compound, symmetry, method, remark, result
CaO6PbTi2, "Amm2, orthorhombic", LDA, doubtful: it relaxed to a cell whose proportions differ from the given one's by over 8%, unit cell volume (20 atoms) 235.2 Å³
Cs2AgNbSe4, Fddd, PET-MAD-S 1.6 (machine-learned potential), -, unit cell volume 2287 Å³; number of atoms in the cell 64
bcc Sb, -, PET-OMat-S (machine-learned potential), -, unit cell volume 54.54 Å³; number of atoms in the cell 2; volume per atom 27.27 Å³
MgHgSi2As4, I-4, AM05, -, unit cell volume 379.3 Å³; number of formula units Z 2; volume per atom 23.71 Å³
Nb3Be3C, Fd-3m, r2SCAN, -, unit cell volume (112 atoms) 1425 Å³
InAuO, Cmme, PBE, -, unit cell volume 259.1 Å³; number of formula units Z 4; volume per atom 21.59 Å³
InZrSe2, P-3m1, r2SCAN+rVV10, -, unit cell volume 99.92 Å³; number of formula units Z 1; volume per atom 24.98 Å³
Li2Lu2STe3, "C2, monoclinic", PBEsol, -, unit cell volume 502.9 Å³; number of formula units Z 2; volume per atom 31.43 Å³
B5Fe11V6, "C2/m, monoclinic", PBE, -, unit cell volume (44 atoms) 453.6 Å³
AgNa, "Fd-3m, cubic", r2SCAN+rVV10, -, unit cell volume (16 atoms) 324.6 Å³; volume per atom 20.29 Å³
CuPd3, "I4/mmm, tetragonal", OFR2, -, unit cell volume 111.2 Å³; number of atoms in the cell 8
O9Si4Sr, "P-6c2, hexagonal", rigid-ion Morse (force field), -, unit cell volume 354.3 Å³; number of atoms in the cell 28
chalcopyrite ZnSiAs2, I-42d, HSE06+D3, -, unit cell volume (16 atoms) 332.8 Å³; volume per atom 20.80 Å³
Fe2MnNi2Pd, "P4/mmm, tetragonal", SevenNet-0 (machine-learned potential), -, unit cell volume 74.52 Å³; number of atoms in the cell 6; volume per atom 12.42 Å³
CoO2S2Sr2Zn, "P3m1, trigonal", r2SCAN, -, unit cell volume (8 atoms) 151.5 Å³
Hg2In3Li3S8, "P-4, tetragonal", r2SCAN, -, unit cell volume 377.7 Å³; number of formula units Z 1; volume per atom 23.61 Å³
Cl6PtS2, "P-1, triclinic", r2SCAN+D4, -, unit cell volume 227.8 Å³; number of formula units Z 1; volume per atom 25.31 Å³
Cl6Na2Sn, "Fm-3m, cubic", PET-OMat-S (machine-learned potential), -, unit cell volume 998.4 Å³; number of atoms in the cell 36
BGaNa2O4, "I-4, tetragonal", PBEsol, -, unit cell volume 170.7 Å³; number of atoms in the cell 16; volume per atom 10.67 Å³
N5Nb2Ru2Zr, "Imm2, orthorhombic", PBE, -, unit cell volume 212.5 Å³; number of formula units Z 2
CoFe2Mn, "P4mm, tetragonal", r2SCAN, -, unit cell volume (4 atoms) 48.39 Å³
BiCa2Sb2, "Immm, orthorhombic", PET-MAD-S 1.6 (machine-learned potential), -, unit cell volume 305.0 Å³; number of formula units Z 2
MgAu2SiTe4, I-42m, OFR2, -, unit cell volume 478.9 Å³; number of formula units Z 2; volume per atom 29.93 Å³
K6OTe2, "P-3m1, trigonal", PBEsol, -, unit cell volume (9 atoms) 286.9 Å³
Bi2ClO4Tm, "P4/mmm, tetragonal", r2SCAN+rVV10, -, unit cell volume (8 atoms) 128.8 Å³; volume per atom 16.10 Å³
PbRaSe2, "Pmm2, orthorhombic", r2SCAN+rVV10, -, unit cell volume 140.8 Å³; number of formula units Z 1; volume per atom 35.20 Å³
CdMgO6Zn4, "P2/m, monoclinic", PBEsol, -, unit cell volume (12 atoms) 123.3 Å³
wurtzite CdTe, P63mc, PET-OMAD-S (machine-learned potential), -, unit cell volume (Z = 2) 137.1 Å³
Cu4Mn3O8, "P2/m, monoclinic", PBEsol, -, unit cell volume (15 atoms) 176.0 Å³; volume per atom 11.73 Å³
Ni5Ta, "F-43m, cubic", HSEsol, -, unit cell volume (24 atoms) 268.5 Å³; volume per atom 11.19 Å³
Sr2OS, R-3m, PBEsol, -, "unit cell volume (hexagonal axes, Z = 3) 255.1 Å³"
BaMoO8P2, "P-3, trigonal", r2SCAN+U, -, unit cell volume 163.2 Å³; number of atoms in the cell 12; volume per atom 13.60 Å³